crystal & space group & theory & result \\
\hline
Cu$_{2}$AgMg & P4/mmm, #123 & WC & unit-cell volume 56.87 Å³; number of atoms in the cell 4 \\
Mg2C & Fm-3m & r2SCAN & unit-cell volume (Z = 4) 159.4 Å³ \\